## CuTiTaO<sub>5</sub> in C2/m
r2SCAN meta-GGA results
conventional cell volume: 459.2 Å³
number of formula units Z: 4